Task: estimate the r²SCAN result for MgNi₆As₄ (magnesium nickel arsenide) (No. 187).
Answer: hyperbolic window width 0.00 eV and mean imaginary dielectric constant ε₂ due to interband transitions at wavelengths of 800 to 2500 nm 44

Task: estimate the r²SCAN result for Zn₄GaAl₅ intermetallic (No. 12).
Answer: hyperbolic window width 0.00 eV and mean imaginary dielectric constant ε₂ due to interband transitions at wavelengths of 800 to 2500 nm 48

Q: What does r²SCAN give for LaPd₂Zn₁₀ intermetallic (No. 69)?
A: The hyperbolic window width is 0.00 eV and the mean imaginary dielectric constant ε₂ due to interband transitions at wavelengths of 800 to 2500 nm is 55.

Task: estimate the r²SCAN+rVV10 result for PtAuTe4 (C2/m).
Answer: hyperbolic window width 0.00 eV and mean imaginary dielectric constant ε₂ due to interband transitions at wavelengths of 800 to 2500 nm 62